monoclinic magnesium lead selenide MgPbSe2(100) [#12], d_slab = 10.1 Å by r²SCAN => calculated E_gap 0.47 eV
cubic calcium tin oxide Ca6Sn2O [#225] by r²SCAN => calculated E_gap 0.43 eV
HfSeTe [C2/m], sheet, 3 layers by HSE06+D3(BJ) => calculated E_gap 0.42 eV
Tm2YIn3Te6 [C2/m] by HSE06 (remark: 4f levels left out) => calculated E_gap 0.23 eV
monoclinic lanthanum yttrium scandium sulfide La2YScS4 [#10] by HSE06 => calculated E_gap 0.00 eV
Na5GaGe2 [Ibam] by HSE06 => calculated E_gap 0.00 eV
hexagonal zirconium chromium antimonide Zr6CrSb2 [#189], uniaxially strained by -0.5% along [1-100] by HISS => calculated E_gap 0.00 eV
tetragonal strontium manganese tin oxide Sr3MnSnO7 [#107] by r²SCAN+U => calculated E_gap 0.72 eV
rhombohedral calcium nickel silicide Ca3Ni7Si2 [#166] by r²SCAN-L => calculated E_gap 0.00 eV
tetragonal RbCa4P2As [#123] by r²SCAN+SOC => calculated E_gap 0.94 eV
Sc6Zr2Ag intermetallic, (10-10) thin film, around 15 Å in thickness, indices relative to the ordered structure's axes, outermost Sc exchanged for Lu by HSEsol => calculated E_gap 0.00 eV
tetragonal yttrium scandium indium nitride YScIn2N4 [#111] by HSE06 => calculated E_gap 1.79 eV
tetragonal Hf5AlSn2 intermetallic [#140] by r²SCAN => calculated E_gap 0.00 eV
trigonal ZnGaPS [#156] by HSE06 => calculated E_gap 1.90 eV
tetragonal rubidium sodium gold oxide Rb2NaAuO [#123], using the K2NaAuO cell parameters by r²SCANh => calculated E_gap 1.29 eV
monoclinic CuFe2O2(PO4)2 [#14] by HSE06 => calculated E_gap 0.00 eV